Calculated properties

junction between Si₀.₅₉₃₇₅Ge₀.₄₀₆₂₅ and Si₀.₈₇₅Sn₀.₁₂₅ on Ge(001) by HSE06 with spin–orbit coupling => theoretical first layer's gap 0.614 eV